Computed values

At the DFT-r2SCAN level, Cu2Pd5RuSc8 (P4/nmm, tetragonal) shows a density of 6.63 g/cm³, a signed distance to the hull of all other phases (positive above) of 22 meV/atom, an E_coh of 4.89 eV atom⁻¹ and a D(EF) of 0.61 per eV per atom.
At the r2SCAN+rVV10 level, AcLaO2Te (P3m1, trigonal) shows a density of 7.40 g/cm³, a signed distance to the hull of all other phases (positive above) of 129 meV/atom and an E_coh of 6.46 eV atom⁻¹.